{"formula": "Sr2AuIn3", "sg": "Cm", "xc": "DFT-r2SCAN", "volume [Å³/atom]": 28.1}
{"formula": "melt-quenched amorphous InMgOx (In:Mg = 90:10)", "xc": "r2SCAN+rVV10", "remark": "a learned potential made the glass", "electronic dielectric constant": 4.37, "static dielectric constant": 15.8}
{"formula": "Na2BeGeSe4", "sg": "I-4", "xc": "DFT-r2SCAN", "mean electron mass [m_e]": 1.60}
{"formula": "LaCrO4Br", "sg": "C2/m", "xc": "DFT-r2SCAN", "energy above hull [meV/atom]": 0.0, "cohesive energy [eV/atom]": 5.35, "density [g/cm³]": 4.26}